Within r2SCAN+rVV10, C6H16MgO8 (P21/c) is found to have an out-of-plane hole effective mass (⊥ ab) of 6.8 m0, a m_h* (∥ b) of 21 m0 and a hole effective mass along a of 32 m0.

Within DFT-r2SCAN, Rb2CmF6 (P-62m) is found to have an effective mass of holes in the a–b plane of 34 m0 and a c-axis hole mass m_h,c of 9.9 m0.